First-principles data

FeNi2 in Pnma, #62
functional: MACE-MPA-0 (machine-learned potential)
volume per atom: 11 Å³/atom

wurtzite AlN in P63mc, Sc on Al's site next to interstitial N
functional: HSE06
metastable (2−/3−) triple acceptor level above the valence band: 4.03 eV
metastable (2−/3−) triple acceptor level below the conduction band: 1.57 eV

Y6NiI10 in P-1, #2
functional: r2SCAN+rVV10
n-type DOS effective mass: 1.4 m_e
conduction-band effective DOS at 300 K: 4.2e+19 per cm³
energy separation to the next conduction band: 0.05 eV
effective mass of a hole (m*_h): 1.9 m_e
density of states effective mass of holes: 2.4 m_e
effective valence band density of states (300 K): 9.6e+19 per cm³

ordered Si0.5Sn0.5 in P6_3mc, #186, -1.5% biaxial strain in (0001), no Poisson relaxation
functional: r2SCAN
remark: without LO-TO splitting
highest optical phonon frequency at Γ: 362 cm^-1

BiMnSbO6 in P-31c, #163
functional: r2SCAN+U
largest spin magnetic moment in an atom-centered sphere: 2.63 μB

Ba2CuAu in P63/mmc, -0.75% uniaxial strain along [1-100]
functional: PBEsol
lowest zone-centre optic mode frequency (negative when imaginary): 11.95 cm^-1

BaCa2S3 in P-3m1, #164, holes
functional: r2SCAN with spin–orbit coupling
maximum S²σ/τ at 900 K: 41 ×10¹⁰ W/(m K² s)

Y3RuN in Cmcm, #63, 99Ru Mössbauer spectrum
functional: r2SCAN
Ru IS vs. Ru metal: 0.01 mm/s
Mössbauer quadrupole coupling of ruthenium: -0.37 mm/s
main component V_zz of the EFG tensor at Ru: -4.82 ×10²¹ V/m²
asymmetry parameter η of the Ru EFG tensor: 0.08

CaYPdPt in Amm2, #38
functional: r2SCAN
ε_2 at 3 eV excluding the intraband (Drude) term: 12
ε_2 at 5 eV excluding the intraband (Drude) term: 5.6

KLaPuCl6 in P-31c, #163
functional: r2SCAN+U
magnetic polarization J: 0.23 T

YBO3 in R-3c, #167
functional: r2SCAN shifted to the HSE06 gap
optical absorption edge at 1 μm⁻¹ (direct transitions only): 7.14 eV
theoretical energy difference ΔE (absorption onset minus band gap): 0.09 eV
optical absorption edge at 10 μm⁻¹ (direct transitions only): 8.05 eV
α at 589 nm (direct transitions only): 0.00 per μm
ideal solar cell efficiency η (thickness L = 0.5 μm, direct absorption): 0.0 %

PbSb2Te4 in R-3m, #166
functional: r2SCAN+rVV10
density: 6.92 g/cc
cohesive energy: 2.88 eV atom⁻¹

Mg4Ag2In5 in P2/m, #10
functional: r2SCAN
ρλ along the worst axis: 15.9 ×10⁻¹⁶ Ω m²

CuAlOSe in P4/nmm, #129
functional: r2SCAN
real permittivity ε′ at 633 nm: 12
imaginary permittivity ε″ at 633 nm: 8.5

ordered In0.5Ga2.5As2 in R3m, #160, conduction electrons
functional: r2SCAN with spin–orbit coupling
remark: The undoped crystal's own electrons and holes change the coefficient by 10 μV/K or more up to 10²¹ per cm³ at 300 K, up to 10²¹ at 600 K and up to 10²¹ at 900 K, and the second set's often at heavier doping and lower temperature too. Those values hang on the overlap, and on giving electrons and holes the same relaxation time. r2SCAN can close a real gap. HSE06 gives these bands no gap
Seebeck coefficient α for a doping density of 1e+20/cm³ at 600 K: -7 μV/K
Seebeck coefficient α for a doping density of 1e+21/cm³ at 600 K: -5 μV/K

Ti2Fe3Sn2 in R3m, #160
functional: r2SCAN
total DOS at the Fermi energy calculated with SOC: 0.70 per eV per atom